{"compound": "gallium sesquitelluride (Ga₂Te₃)", "space_group": "Cm", "method": "r2SCAN+rVV10", "mean Bader basin volume (Ga) [Å³]": 18.2, "mean Bader basin volume (Te) [Å³]": 40.0}
{"compound": "Ba₈P₅H", "space_group": "I-4", "method": "r2SCAN+rVV10", "field gradient Vzz (H) [×10²¹ V/m²]": -0.038, "field gradient's asymmetry (H)": 0.00, "quadrupole coupling size (H) [MHz]": 0.0026, "highest NQR line (H) [MHz]": 0.002}
{"compound": "ScNbRuIn", "space_group": "P4mm", "system": "-0.8% uniaxial strain along [100]", "method": "DFT-PBEsol", "volume [Å³ per atom]": 18.1}
{"compound": "Pt₆ZnGa", "space_group": "P4/mmm", "method": "DFT (r2SCAN)", "mean Bader basin volume (Pt) [Å³]": 16.5, "mean Bader basin volume (Zn) [Å³]": 9.7, "mean Bader basin volume (Ga) [Å³]": 10.2}